Simulation summary

a-SiO₂/largely crystalline HfO₂ with a mixed SrO_x–BO_x layer (75% Sr, 25% B)
functional: r2SCAN with HSE06's opening
remark: a learned potential made the glass
calculated VBM-to-CBM gap of the slab: 4.722 eV